Calculated properties

With r²SCAN+U, we obtain for CsV3F9 (P6/mmm) a volume of the unit cell (Z = 1) of 193.2 Å³ and a volume per atom of 14.86 Å³.
Calculations on TaMoN (P4/nmm) with DFT (LDA) yield a unit-cell volume of 71.52 Å³ and a number of formula units Z of 2.
Calculations on TmNiP (P63/mmc) with DFT-PBE yield a conventional cell volume of 196.2 Å³, a number of atoms in the cell of 12 and a volume per atom of 16.35 Å³.
With DFT (LDA), we obtain for MoRu2Al (Fm-3m) a conventional cell volume (16 atoms) of 217.7 Å³.
Calculations on VPt2 (I4/mmm) with r²SCAN+SOC yield a volume of the unit cell of 88.25 Å³, a number of formula units Z of 2 and a volume per atom of 14.71 Å³.
With PBE+U, we obtain for CaNb5VO16 (Amm2) a unit cell volume of 596.6 Å³, a number of atoms in the cell of 46 and a volume per atom of 12.97 Å³.
With DFT-r2SCAN, we obtain for Sr5O3 (P4/nmm) a volume of the unit cell (80 atoms) of 2178 Å³.
With PBE+U, we obtain for CuCdNiF6 (P-31c) a cell volume V (Z = 2) of 235.3 Å³.